DFT results

Cs3GeS3 (C2/m) by r2SCAN+rVV10 => electron density of states mass 1.2 m_e, effective density of conduction states at 300 K 3.4e+19 per cm³, distance to the next conduction band 0.64 eV, hole mass 1.7 m_e, hole density of states mass 2.4 m_e, effective density of valence states at 300 K 9.3e+19 per cm³
Sc2GeS4 (C2/m) by r2SCAN => hole mass (harmonic mean over directions) 0.830 m_e
FeC6O2N6H8 (C2/m) by r2SCAN+rVV10 shifted to the HSE06 gap => onset of direct absorption at 1 per μm 4.92 eV, calculated onset above band gap 1.35 eV, onset of direct absorption at 10 per μm 6.04 eV, direct absorption at 589 nm 0.00 per μm, efficiency of an ideal solar cell 0.5 μm thick by direct absorption 0.2 %
Au3CuIn, (100) film, about 8 Å thick (on the ordered crystal's own axes), with Ga for the outermost In by HSE06 => density of states within about 0.2 eV of the Fermi level 0.264 states/eV per atom
EuZn2Ge2 (I4/mmm) by r2SCAN => states at the Fermi level 0.29 per eV per atom
amorphous Ge37Se49Te14 by r2SCAN with HSE06's shift (remark: a learned potential made the glass) => refractive index at 1550 nm 2.994
MoMn4Fe3 (R-3m), (0001)-oriented surface by r2SCAN => surface energy 2.06 J/m2
YPdGa (Pnma), (100)-oriented surface, Y-terminated, with Y beneath by r2SCAN => work function 3.04 eV